Calculated properties

ZrNbMoPd (space group F-43m) | TM | conventional cell volume: 276.7 Å³ | number of atoms in the cell: 16
C14H20O2 (space group P-1) | r2SCAN+rVV10 | unit cell volume (72 atoms): 592.6 Å³